Computed values

Within LDA against the same mixture relaxed again, IrGa3 in P42/mnm, #136 (compare: mixture) is found to have a LDA decomposition energy (compound minus competing-phase mixture) of 39 meV/atom.

Cs11Sb3O13 in P1, #1 (compare: mixture) was studied in LDA against the same mixture relaxed again, where its LDA decomposition energy (compound minus competing-phase mixture) equals 42 meV/atom.